Calculated properties

At the r2SCAN+rVV10 level, F-43m GaSb(110) on I-42d CuAlTe2(110) shows a valence offset (film less substrate) of 0.41 eV.
At the r2SCAN+rVV10 with HSE06 band edges level, tetragonal Na2HgO2 (110) covered by cubic AlAs (110) shows a valence offset (film less substrate) of 2.65 eV and a conduction offset (film less substrate) of 1.84 eV.
According to r2SCAN+rVV10 with HSE06 band edges, TiO2 (101) (P4_2/mnm) covered by orthorhombic TaVO5 (100) has a valence offset (film less substrate) of -1.31 eV and a conduction offset (film less substrate) of -1.19 eV.
According to r2SCAN+rVV10 with HSE06 band edges, cubic ZnS (110) covered by cubic NdPdBi (110) (remark: 4f levels left out) has a valence offset (film less substrate) of 2.31 eV and a conduction offset (film less substrate) of -0.883 eV.
According to r2SCAN+rVV10 with HSE06 band edges, cubic MgS (100) covered by cubic Sc4C3 (100) has a valence offset (film less substrate) of 2.75 eV and a conduction offset (film less substrate) of -0.112 eV.
According to r2SCAN+rVV10 with HSE06 band edges, orthorhombic Ca3Ti2O7 (100) covered by orthorhombic Sb2S3 (100) has a valence offset (film less substrate) of 1.32 eV and a conduction offset (film less substrate) of -0.93 eV.
According to r2SCAN+rVV10 with HSE06 band edges, cubic Si (100) covered by cubic NaCl (100), coincidence cell 2 has a valence offset (film less substrate) of -3.65 eV and a conduction offset (film less substrate) of 1.92 eV.
According to r2SCAN+rVV10 with HSE06 band edges, F-43m ZnSe(100) on F-43m CuBr(100), fit 2 (remark: not checked against measurements) has a valence offset (film less substrate) of -0.74 eV and a conduction offset (film less substrate) of -0.58 eV.